In3IrSc4 in P4/mmm was studied in DFT-r2SCAN, where its R(450 nm) equals 47 %, its R(550 nm) equals 49 %, its R(633 nm) equals 48 % and its R(650 nm) equals 48 %.
Within optB88-vdW, Ge2Ta in P6_422 (on the lattice of TaSi2) is found to have a calculated VBM–CBM gap of 0.00 eV. Experimentally, unstrained Ge2Ta (C40, P6222) has a band gap of 0 eV (a metal, no gap).
Within DFT-r2SCAN, TlEuMnS3 in P21/m is found to have a volume per atom of 23.9 Å³ per atom.
Within DFT-r2SCAN, Ca2IrO4 in Cmmm (remark: In frozen waves, with the same functional and other k-points, the mode nearest to the one at 581i cm⁻¹ lies at 410i, so that frequency is doubtful) is found to have a percent a-axis strain at 1% volumetric strain of 0.47, a percent change in lattice parameter b per 1% change in volume of 0.32 and a relative change in cell parameter c (%) for a relative volume change of 1% of 0.21.
Within DFT-r2SCAN, O4ScV in P2/c (at 300 K) is found to have a 100 × F_cubic/F_harmonic at classical thermal displacements of 14, a percentage share of four-phonon interactions in the scattering of heat-conducting phonons of 14 and a percent of lattice heat conduction due to interband phonon tunneling of 23.
Within DFT-r2SCAN, AlAs4Ga5N2 in Cm (-3% uniaxial strain along [001]) is found to have a lattice parameter along the a axis of 16.20 Å, a length of lattice vector b of 3.743 Å, a unit-cell edge length c of 7.351 Å, a density of 5.375 g/cm3, a mean nearest-neighbor separation of 2.151 Å and a shortest As nearest-neighbour distance of 2.349 Å.
MgGaAlSe4 in I-4 was studied in r2SCAN+rVV10, where its energy above hull (E_hull) equals 1 meV atom⁻¹, its E_coh equals 3.81 eV per atom and its density equals 4.12 g/cm3.
The (01-12) surface of shandite Rh3Sn2S2 in R-3m (ending in RhSn2 over S) was studied in DFT-r2SCAN, where its work function Φ equals 4.33 eV.
O12Rb2Ta3U in R-3m was studied in DFT-HSE06, where its size of the largest magnetic moment inside any oxygen atomic sphere equals 0.13 μ_B.
Within DFT-r2SCAN, Zr7Co3 in P63mc is found to have an interband part of Im ε(ω) at a photon energy of 0.5 eV of 129, an interband part of Im ε(ω) at a photon energy of 0.75 eV of 76, an interband part of Im ε(ω) at a photon energy of 1 eV of 47, an interband part of Im ε(ω) at a photon energy of 1.25 eV of 35, an interband part of Im ε(ω) at a photon energy of 1.5 eV of 31 and an interband part of Im ε(ω) at a photon energy of 2 eV of 27.
AsTeZr2 in P6_3/mmc was studied in DFT-r2SCAN, where its compression modulus equals 101 GPa.
CoMo3NPt in P2_13 was studied in DFT-r2SCAN, where its Co magnetic moment equals 1.72 μ_B and its Pt magnetic moment equals 0.07 μ_B.
Within DFT-r2SCAN, a (110)-oriented surface of F12Pd4Sr in Im-3 (outermost layer half a layer of F, subsurface 2 F and F and, on the other side, outermost layer half a layer of F, subsurface F) is found to have a mean direction-averaged surface stress (tensile positive) of 0.1 N/m.
Within DFT-r2SCAN, Al3HfZr12 in P4/mmm is found to have a mean net atomic charge of Hf from Bader analysis of -0.38 e, a mean net atomic charge of Zr from Bader analysis of 0.35 e and a mean net atomic charge of Al from Bader analysis of -1.27 e.
Within DFT-r2SCAN, SSe2Te3Zn6 in Pm is found to have a lattice parameter along the a axis of 7.150 Å, a length of lattice vector b of 4.144 Å, a unit-cell edge length c of 10.11 Å, a density of 5.353 g/cm3, a mean nearest-neighbor separation of 2.465 Å and a β (conventional cell) of 90.31 °.
Within r2SCAN+rVV10 with HSE06 band edges, a F-on-Se substitution in HgMg2Se4Zn in I-42m (in the growth that favours it most) (remark: further charges may be stable) is found to have a formation energy in the +1 charge state with the Fermi level at the valence band maximum of 0.14 eV and a formation energy in the -1 charge state with the Fermi level at the valence band maximum of 3.56 eV.